| Compound | Symmetry | Method | Result |
|---|---|---|---|
| GdBi | Fm-3m | r2SCAN meta-GGA | net moment 0.00 μB/formula unit |
| orthorhombic MnNaCl₄ | #43 | r2SCAN+U | net moment 4.00 μB per formula unit |
| hexagonal InPd₂La | #194 | r2SCAN meta-GGA | total magnetic moment 0.00 μB/formula unit |
| trigonal Co₃Fe₂Ge | #164 | DFT-LDA | magnetic moment 10.22 μB/formula unit |